Simulation summary

crystal & space group & case & theory & remark & result \\
\hline
krausite (KFe(SO₄)₂·H₂O) & - & - & r²SCAN+U & - & constant-volume heat capacity (Cv, 50 K) 51 J/(mol K); constant-volume heat capacity (Cv, 100 K) 111 J/(mol K); constant-volume heat capacity (Cv, 200 K) 184 J/(mol K); constant-volume heat capacity (Cv, 298 K) 232 J/(mol K); constant-volume heat capacity (Cv, 600 K) 306 J/(mol K); constant-volume heat capacity (Cv, 1000 K) 338 J/(mol K) \\
Zr₂Co₂Zn & P4/mbm & - & DFT-r2SCAN & - & ΔE_hull 84 meV atom⁻¹; E_coh 4.69 eV atom⁻¹; DOS at the Fermi level 0.58 per eV per atom; unrenormalised electronic heat capacity coefficient 6.90 mJ/(mol K²); calculated density 7.51 g/cm³ \\
RuPt5 & C2/m & - & DFT-r2SCAN & - & ΔE_hull 28 meV atom⁻¹; E_coh 5.77 eV atom⁻¹; DOS at the Fermi level 1.40 per eV per atom; unrenormalised electronic heat capacity coefficient 19.86 mJ/(mol K²); calculated density 19.79 g/cm³; spin-orbit-corrected formation energy per atom 0.017 eV atom⁻¹ \\
ZnCr₂F₁₂ & P1̄ & - & r²SCAN+U+rVV10 & - & constant-volume heat capacity (Cv, 50 K) 64 J/(mol K); constant-volume heat capacity (Cv, 100 K) 144 J/(mol K); constant-volume heat capacity (Cv, 200 K) 246 J/(mol K); constant-volume heat capacity (Cv, 298 K) 297 J/(mol K); constant-volume heat capacity (Cv, 600 K) 350 J/(mol K); constant-volume heat capacity (Cv, 1000 K) 364 J/(mol K) \\
Sc₂SnTe & R3̄m & temperature: 300 & self-consistent phonons (a learned potential corrected by r²SCAN+rVV10, on DFT's structure as the potential relaxed it when warm) & - & SCPH vibrational entropy S_vib at 300 K (r2SCAN-corrected potential) 144.8 J/(mol K); dynamical stabilization temperature (SCPH, r2SCAN-corrected potential) 0.0 K; SCPH anharmonicity σ at T = 300 K excluding zero-point fluctuations (interatomic potential corrected to the r2SCAN level) 0.20 \\
Ti₇Te & Fm3̄m & at the lattice parameters of Zr₇Te & PBEsol+DMFT & - & Sommerfeld parameter γ 57.464 mJ/(mol K²) \\
amorphous Al68Mg22Si10 oxide & - & - & r²SCAN+rVV10 & a learned potential made the glass & vibrational entropy at 300 K 1.65 k_B per atom; zero-point energy 89.6 meV atom⁻¹ \\
Ti₄AuAsO₂ & P6̄m2 & - & PBEsol+DMFT & - & Sommerfeld parameter γ 11.136 mJ/(mol K²) \\
NiPd₄Ag & P4/mmm & - & DFT-r2SCAN & - & ΔE_hull 6 meV atom⁻¹; E_coh 4.02 eV atom⁻¹; DOS at the Fermi level 0.61 per eV per atom; unrenormalised electronic heat capacity coefficient 8.58 mJ/(mol K²); calculated density 11.21 g/cm³ \\
AuIrS₂ & R3̄m & - & DFT-PBEsol & - & Cp (300 K) 86.84 J/(mol K); entropy at 298.15 K 119.76 J/(mol K); directionally averaged long-wavelength refractive index 3.537 \\
MnPO3F·2H2O & P-1 & - & r²SCAN+U+rVV10 & - & vibrational contribution to the entropy at 50 K 13 J/(mol K); vibrational contribution to the entropy at 100 K 49 J/(mol K); vibrational contribution to the entropy at 200 K 122 J/(mol K); vibrational contribution to the entropy at 298 K 185 J/(mol K); vibrational contribution to the entropy at 600 K 326 J/(mol K); vibrational contribution to the entropy at 1000 K 449 J/(mol K) \\
LaPt₂SnP & P4/nmm & - & DFT-r2SCAN & - & ΔE_hull 109 meV atom⁻¹; E_coh 5.45 eV atom⁻¹; DOS at the Fermi level 0.51 per eV per atom; unrenormalised electronic heat capacity coefficient 6.00 mJ/(mol K²); calculated density 11.02 g/cm³; spin-orbit-corrected formation energy per atom -1.046 eV atom⁻¹ \\
LaPdBi & P6₃/mmc & - & r²SCAN+rVV10 & - & ΔE_hull 63 meV atom⁻¹; E_coh 4.77 eV atom⁻¹; DOS at the Fermi level 0.12 per eV per atom; unrenormalised electronic heat capacity coefficient 0.84 mJ/(mol K²); calculated density 9.56 g/cm³; spin-orbit-corrected formation energy per atom -1.003 eV atom⁻¹ \\
Y₃CoTe & P2₁/m & [010]–[100] shear strain: +4.5% & PBEsol+DMFT & - & Sommerfeld parameter γ 7.150 mJ/(mol K²) \\
Mg₃FePt₄ & P4/mmm & - & DFT-r2SCAN & - & ΔE_hull 19 meV atom⁻¹; E_coh 4.82 eV atom⁻¹; DOS at the Fermi level 0.30 per eV per atom; unrenormalised electronic heat capacity coefficient 5.68 mJ/(mol K²); calculated density 12.44 g/cm³; spin-orbit-corrected formation energy per atom -0.719 eV atom⁻¹ \\
SrAg₄In₈ & I4/mmm & - & DFT-r2SCAN & - & ΔE_hull 28 meV atom⁻¹; E_coh 2.67 eV atom⁻¹; DOS at the Fermi level 0.30 per eV per atom; unrenormalised electronic heat capacity coefficient 9.2 mJ/(mol K²); calculated density 7.97 g/cm³ \\